Calculated properties

Within DFT (r2SCAN), Ba2CaO2F2 [I4/mmm] is found to have an ab-plane effective electron mass of 0.49 m0 and a c-axis electron effective mass of 0.60 m0.